Simulation summary

Crystal, Symmetry, Method, Result
Sc6Ru2In, Immm, r²SCAN, volume of the conventional unit cell (36 atoms) 767.9 Å³
TaTe2Br6, P-1, r²SCAN+rVV10, unit cell volume (Z = 2) 634.3 Å³
AlWCO, P3m1, GGA-PBE, unit cell volume 47.52 Å³; number of atoms in the cell 4; volume per atom 11.88 Å³
HfAl8, I4/mmm, r²SCAN, unit-cell volume 298.1 Å³; number of atoms in the cell 18
NiCuAl, Cmcm, GGA-PBEsol, unit cell volume 139.5 Å³; number of atoms in the cell 12
ordered Hf0.25Zr0.75O2, Pmmm, GGA-PBEsol, unit cell volume 129.5 Å³; number of atoms in the cell 12
Pb3MgO4, P4/mmm, LDA, conventional cell volume 126.9 Å³; number of formula units Z 1
PtP3, Im-3, r²SCAN, conventional cell volume 540.2 Å³; number of formula units Z 8
PdAu2Bi6, P21/c, r²SCAN+rVV10, volume of the conventional unit cell 477.7 Å³; number of atoms in the cell 18
RuRhGa2, Fm-3m, HISS, volume of the unit cell (Z = 4) 210.8 Å³; volume per atom 13.18 Å³
Ag2GaBO4, I-4, r²SCAN, unit cell volume (16 atoms) 179.8 Å³; volume per atom 11.24 Å³
IrCu4Al2, R-3m, HSE, "cell volume (hexagonal axes, Z = 3) 279.5 Å³; volume per atom 13.31 Å³"